Q: What does MGGAC give for PrAsTe in Pnma (remark: other calculations of this phase find no net moment)?
A: The magnetic moment is 2.00 μB/formula unit.

Q: What does r²SCAN+rVV10 give for Ga5 Ge3 Te4 in Pmn21?
A: The total spin moment per formula unit is 0.00 μB.

Task: estimate the optB88-vdW result for Cr2 Hg1 S4 in Fd-3m.
Answer: magnetic moment 6.00 μB/formula unit

Task: estimate the r²SCAN+U result for Co1 Cs2 F6 Na1 in C2/m.
Answer: total magnetic moment per formula unit 4.0 μB

Task: estimate the r2SCAN meta-GGA result for YMgPdGe2 in I-4m2.
Answer: net moment 0.00 μB/formula unit

Q: What does HISS give for In2 O5 V1 in Cmcm (remark: other calculations of this phase find no net moment)?
A: The magnetic moment per formula unit is 1.00 μB.

Q: What does r²SCAN+rVV10 give for Bi3 Cu1 in R-3m?
A: The magnetic moment is 0.00 μB/formula unit.

Q: What does r2SCAN meta-GGA give for KNdPdO3 in C2/m (remark: 4f moments left out)?
A: The net magnetisation per formula unit is 0.00 Bohr magnetons.

Q: What does PBEsol+SOC give for Cr1 Cu1 Se4 in P2/m?
A: The total spin moment is 0.00 μB/formula unit.

Task: estimate the r2SCAN meta-GGA result for SrCeSc2O6 in Pmc21.
Answer: total magnetic moment per formula unit 0.00 μB

Task: estimate the r²SCAN+U result for Fe2 Na1 O3 in Cm.
Answer: net magnetic moment 0.00 μB per formula unit

Q: What does DFT (PBEsol) give for Li2BaMg2Te4 in C222?
A: The total spin moment per formula unit is 0.00 μB.

Q: What does r2SCAN meta-GGA give for wurtzite BeSe?
A: The net magnetic moment is 0.00 μB/formula unit.

Q: What does r2SCAN meta-GGA give for Ca4 F2 S3 in R-3m?
A: The net magnetisation per formula unit is 0.00 Bohr magnetons.

Task: estimate the r2SCAN meta-GGA result for Al1 B1 Co1 in Amm2.
Answer: total spin moment 0.00 μB per formula unit

Task: estimate the r²SCAN+rVV10 result for K1 Te8 Zr4 in R-3m.
Answer: total magnetization 0.00 μB per formula unit

Q: What does r2SCAN meta-GGA give for Sr3AlP3 in Pnma?
A: The magnetic moment is 0.00 μB per formula unit.

Task: estimate the DFT (PBE) result for Co2 Fe2 Ni3 in I4mm (remark: another spin order may be lower).
Answer: total magnetic moment 10.17 μB/formula unit

Task: estimate the r2SCAN meta-GGA result for K2MgS2 in Ibam.
Answer: total magnetic moment 0.00 μB per formula unit

Task: estimate the r2SCAN meta-GGA result for Ca1 O6 Pt2 in P-31m.
Answer: net magnetic moment 2.00 μB per formula unit

Q: What does revTPSS give for MnFeSb in P4/nmm?
A: The magnetic moment is 0.00 μB/formula unit.

Task: estimate the r²SCAN+rVV10 result for Ag3 Al1 P2 in Cmce.
Answer: total magnetization 0.00 μB per formula unit

Task: estimate the r²SCAN+rVV10 result for Na2 S6 Zn5 in P-4m2.
Answer: total spin moment 0.00 μB/formula unit

Q: What does DFT (PBEsol) give for Co4 Ni4 Pt5 in I4/m?
A: The total magnetic moment per formula unit is 11.63 μB.

Task: estimate the BLYP result for Ge1 Ta1 V1 in P-62m.
Answer: total magnetization 1.13 μB per formula unit

Task: estimate the HSE06+D3 result for O1 S1 Sb2 Se1 in C2/m.
Answer: net magnetic moment 0.00 μB per formula unit

Q: What does r2SCAN meta-GGA give for Cd1 F2 in P42/mnm?
A: The magnetic moment is 0.00 μB/formula unit.

Task: estimate the r2SCAN meta-GGA result for Ti4WC5 in R-3m.
Answer: net magnetic moment 0.00 μB/formula unit

Q: What does r2SCAN meta-GGA give for NbV3As4Te4 in C2 (remark: another spin order may be lower)?
A: The net magnetic moment is 3.61 μB per formula unit.

Task: estimate the r²SCAN+rVV10 result for Ba5 Cd2 Li4 S9 in R-3m.
Answer: magnetic moment 0.00 μB/formula unit

Task: estimate the r2SCAN meta-GGA result for In3 Li1 P2 S2 in P-4m2.
Answer: magnetic moment 0.00 μB/formula unit

Task: estimate the r²SCAN+rVV10 result for Sb1 Sc3 Te2 in R-3m.
Answer: magnetic moment 0.00 μB per formula unit